Computed values

wadeite-type K2TiSi3O9 | r2SCAN | mh (∥ ab): 6.6 m_e | hole effective mass along c: 2.7 m_e
Co2Ga2Ge in P-3m1, +1% biaxial strain in the (0001) plane | r2SCAN | a: 3.991 Å | c: 4.880 Å | density: 8.137 g/cm3 | mean nearest-neighbour distance: 2.410 Å | min. Ge–1NN distance: 2.398 Å | longest Ge bond length in the first coordination shell: 2.398 Å
Sc4MgZn3 in P4/mmm, #123 | r2SCAN | hyperbolic bandwidth: 0.00 eV | average interband contribution to Im(ε) in the 800–2500 nm range: 26
V(100)/InBr(010) contact | r2SCAN+rVV10 with HSE06 band edges (remark: this method failed a lab check: a barrier's change between two metals on one substrate) | electron injection barrier: 0.572 eV | hole injection barrier: 0.734 eV
Im-3m Ta(110) on Pnna BiTaO4(010) | r2SCAN+rVV10 | shortest nearest-neighbor distance across the interface: 1.93 Å | interface dipole Δ: 2.17 eV
NaPdO(AsO4) in C2/c, #15 | r2SCAN | average Bader volume per Na atom: 8.0 Å³ | average Bader volume per Pd atom: 11.0 Å³ | average Bader volume per As atom: 7.8 Å³ | average Bader volume per O atom: 13.5 Å³
NbMoInC in P-3m1, #164 | r2SCAN | density: 8.616 g/cm3 | mean nearest-neighbour distance: 2.356 Å | a: 3.149 Å | c: 14.17 Å | avg. NN distance at the Mo site (3 neighbors): 2.129 Å
SiO2 in P21/c, -1.6% biaxial strain in the (001) plane | PBEsol | minimum optical phonon frequency ω_min at the Γ point (imaginary modes negative): 19.13 cm⁻¹ | mean electronic dielectric constant ε∞: 2.295 | static refractive index n(0) averaged over directions: 1.515; vs observed: unstrained SiO2 (amorphous, fused quartz): refractive index = 1.47 (approximate); unstrained SiO2 (α-quartz, P3121): electronic permittivity = 2.4
AlCrW2O8 in P2/c, #13, T/K = 300 | r2SCAN+U | median mean free path Λ of thermal energy carriers: 61 nm | κ-weighted median phonon speed: 3.2 km s⁻¹ | median lifetime of heat-carrying phonons: 17 ps
Ca4Ta2O9 in P2_1/c, #14, vanadium dopant on a tantalum site, 4e site, x = 0.17, y = 0.51, z = 0.34, in the growth limit that most favours the defect | r2SCAN with HSE06 band edges (remark: further charges may be stable) | defect formation energy E^f for a mid-gap Fermi level: 0.84 eV
Ti6NbRh5 in Immm, #71 | r2SCAN | zz component of the Nb electric-field-gradient tensor in its principal axis system: -0.94 ×10²¹ V/m² | asymmetry parameter η of the Nb EFG tensor: 0.02 | absolute value of eQV_zz/h at the niobium nucleus: 7.27 MHz | highest ν_NQR(Nb): 1.21 MHz
Ca3SnO(110) covered by LaRh(010) | r2SCAN+rVV10 | shortest nearest-neighbor distance across the interface: 2.84 Å | interface dipole Δ: 0.75 eV